Al6 Os1 Re1 U4 (P-3m1, trigonal) was studied in MS-B86bl, where its calculated E_gap equals 0.00 eV.